kesterite copper magnesium tin selenide by r2SCAN => volume per atom 24 Å³ per atom